Computed values

Compound	Space group	Theory	Result
orthorhombic Mo2Ir2PtB5	No. 44	r2SCAN meta-GGA	volume of the unit cell (20 atoms) 214.8 Å³; volume per atom 10.74 Å³
triclinic AlGa3PAs2Sb	No. 1	DFT (PBEsol)	cell volume V 187.5 Å³; number of formula units Z 1